Simulation summary

| compound | symmetry | method | remark | result |
|---|---|---|---|---|
| YAu₂In₃ | #26 | DFT-r2SCAN | - | ρ × λ (worst axis) 34.7 ×10⁻¹⁶ Ω m² |
| FeHfCl₆ | #15 | r²SCAN+U+rVV10 | - | magnetic moment per atom 0.00 μ_B/atom |
| silicon-arsenic-tellurium glass (36 at.% Si, 24 at.% As and 40 at.% Te) | - | DFT-r2SCAN | a learned potential made the glass | total dielectric constant (electronic + ionic) 12.346 |
| Ti2ZnN | R-3m | DFT-r2SCAN | - | electronic density of states at the Fermi level N(E_F) 0.61 per eV per atom |